Simulation summary

Within EV93, CaVAs2O8 (C2/m, monoclinic) (remark: other calculations of this phase find no net moment) is found to have a total spin moment of 1.00 μB per formula unit.
Na2ZrP2 (P-3m1, trigonal) was studied in r2SCAN, where its total spin moment equals 0.00 μB per formula unit.
Within r2SCAN, Fe6ZnO8 (Fm-3m, cubic) (remark: another spin order may be lower) is found to have a total spin moment of 22.01 μB per formula unit.
Within PBEsol+SOC, europium diselenide (P4/nmm, tetragonal) is found to have a total spin moment of 6.30 μB per formula unit.
Within r²SCAN+D4, GaGe2Br4Cl3 (P-1) is found to have a total spin moment of 0.00 μB per formula unit.
Within PBEsol, Ca3Ni2O5 (Cmmm, orthorhombic) (remark: another spin order may be lower) is found to have a total spin moment of 0.57 μB per formula unit.
Cr2ZnGe (Pmmn, orthorhombic) was studied in r2SCAN, where its total spin moment equals 0.00 μB per formula unit.
KAlSn (Pnma, orthorhombic) was studied in r2SCAN, where its total spin moment equals 0.00 μB per formula unit.
Ba2HfSnO6 (Fm-3m, cubic) was studied in r2SCAN, where its total spin moment equals 0.00 μB per formula unit.
Within r2SCAN, Ti3NiN (Cmcm, orthorhombic) is found to have a total spin moment of 0.00 μB per formula unit.
Nb5CuSn3 (P63/mcm, hexagonal) was studied in r2SCAN, where its total spin moment equals 0.00 μB per formula unit.
Within r2SCAN, CaCdPb (P-62m, hexagonal) is found to have a total spin moment of 0.00 μB per formula unit.
Within r²SCAN+rVV10, Co2InAg3Cu4 (Amm2, orthorhombic) (remark: another spin order may be lower) is found to have a total spin moment of 3.61 μB per formula unit.
NaBiSe2 (R-3m, rhombohedral) was studied in r2SCAN, where its total spin moment equals 0.00 μB per formula unit.
Within r²SCAN+rVV10, BiTeSe (C2/m, monoclinic) is found to have a total spin moment of 0.00 μB per formula unit.
Y4As3 (I-43d, cubic) was studied in r2SCAN, where its total spin moment equals 2.18 μB per formula unit.
Within r2SCAN, Ba2PbFeO6 (P4mm, tetragonal) is found to have a total spin moment of 0.00 μB per formula unit.
Heusler Mn2VAl (Fm-3m, cubic) was studied in WC (remark: doubtful), where its total spin moment equals 1.97 μB per formula unit.
HfTi2Al (P4/mmm, tetragonal) was studied in r2SCAN, where its total spin moment equals 0.00 μB per formula unit.
Within r2SCAN, Na3ZrCl6F (P63mc, hexagonal) is found to have a total spin moment of 0.00 μB per formula unit.
MnFe2Pt4Pd5 (Pmmm) was studied in LDA (remark: another spin order may be lower), where its total spin moment equals 12.53 μB per formula unit.
Within r²SCANh, filled skutterudite CeFe4P12 is found to have a total spin moment of 0.06 μB per formula unit.
Within HLE17, Ca2LaRuO6 (P-1, triclinic) (remark: other calculations of this phase find no net moment) is found to have a total spin moment of 3.0 μB per formula unit.
Within r2SCAN, PbBiInSn6Te9 (P3) is found to have a total spin moment of 0.00 μB per formula unit.